Calculated properties

formula & symmetry & theory & theoretical band gap [eV] \\
\hline
HfSc2Au & P4/mmm & HISS & 0.00 \\
Cs2NaCaBr5 & Cmc21 & DFT-HSE06 & 5.36 \\